Computed values

Al3Sc(111)/ZrSi(210) (FeB type) stack | r2SCAN+rVV10 | work of separation (WoS): 2.51 J/m² | work of adhesion (lesser of the work of separation and twice the metal surface energy): 2.51 J/m² | contact angle θ: 47 deg | interlayer distance at the interface: 2.02 Å
PuP2IO8 [C2/m, #12] | r2SCAN shifted to the HSE06 gap | static refractive index n(0): 1.87 | ε_inf: 3.49 | n at 589 nm: 1.88 | long-wavelength Δn: 0.477 | refractive-index anisotropy at 589 nm: 0.898 | direct absorption onset at α = 1 μm⁻¹: 1.59 eV
VInI4 [C2/m, #12] | HSE | max abs(m) in V atomic spheres: 2.64 Bohr magnetons | max abs(m) in In atomic spheres: 0.26 Bohr magnetons | max abs(m) in I atomic spheres: 0.11 Bohr magnetons
UMn2Na3S6 [C2/m, #12] | r2SCAN shifted to the HSE06 gap | calculated E_onset − E_g: 0.09 eV | direct absorption onset at α = 10 μm⁻¹: 2.39 eV | direct absorption coefficient at 589 nm: 0.00 per μm | ideal solar conversion efficiency of a 0.5 micron thick PV cell without phonon-assisted absorption: 16.1 %
Mg2Zn5Ga4 [Immm] | r²SCAN | average Bader charge of Mg: 1.49 e | average Bader charge of Zn: -0.40 e | average Bader charge of Ga: -0.25 e
CrMnMgS4 [C2/c, #15] | r²SCAN | Pugh's ratio B/G: 2.77 | compressional wave velocity: 6.04 km s⁻¹ | shear sound velocity: 2.98 km s⁻¹ | average sound speed v_avg: 3.35 km s⁻¹ | Debye temp.: 373 K | minimum lattice thermal conductivity: 0.94 W/(m K)
V2TiBaO8 [P-3m1, #164] | r2SCAN+rVV10 | effective mass of electrons: 1.08 m0
FeCr4V5 [P4/mmm, #123] | r²SCAN | incompressibility: 135 GPa
C26H46O4 [P-1, #2] | r²SCAN | r2SCAN-calculated gap in the absence of spin-orbit effects: 3.73 eV
AuPt4Ca2Si3 [P-4m2, #115] | r²SCAN | average Bader charge of Ca: 1.46 e | average Bader charge of Pt: -1.36 e | average Bader charge of Au: -0.43 e | average Bader charge of Si: 0.98 e
CeLaGeCl2 [P3m1, #156] | r2SCAN+rVV10 shifted to the HSE06 gap | static refractive index n(0): 3.10 | ε_inf: 9.59 | n at 589 nm: 2.89 | long-wavelength Δn: 0.460 | refractive-index anisotropy at 589 nm: 0.668 | direct absorption onset at α = 1 μm⁻¹: 1.17 eV
Ga6Ba2O11 [Pnnm, #58] | PBE0, of the electrons alone, at long wavelengths | optical anisotropy Δn: 0.009 | index of refraction (n): 1.816